According to r²SCAN, Ag3POS3 (space group Cm) has a unit cell volume of 323.2 Å³, a number of formula units Z of 2 and a volume per atom of 20.20 Å³.

At the r²SCAN level, scandium tungsten osmium boride (ScWOs2B2) (space group P-62m) shows a unit cell volume of 218.2 Å³, a number of atoms in the cell of 18 and a volume per atom of 12.12 Å³.

According to r2SCAN+rVV10, UMnPN (space group P4/nmm) has a cell volume of 122.8 Å³, a number of atoms in the cell of 8 and a volume per atom of 15.35 Å³.

At the MACE-MPA-0 (machine-learned potential) level, strontium zirconium niobium oxide (Sr2ZrNbO6) (space group I4/m) shows a unit cell volume (20 atoms) of 279.1 Å³.

According to r²SCAN, B11 AgTi (space group P4/nmm) has a cell volume V (Z = 2) of 67.52 Å³.

According to MACE-MPA-0 (machine-learned potential), BaSrZr2O6 (space group Fm-3m) has a cell volume of 604.1 Å³, a number of formula units Z of 4 and a volume per atom of 15.10 Å³.

According to GGA-PBE, CdZnGa4O8 (space group C2/m) has a volume of the conventional unit cell of 317.6 Å³ and a number of atoms in the cell of 28.

At the PET-OMat-S (machine-learned potential) level, BaAl4 intermetallic (space group I4/mmm) shows a unit-cell volume (Z = 2) of 237.5 Å³.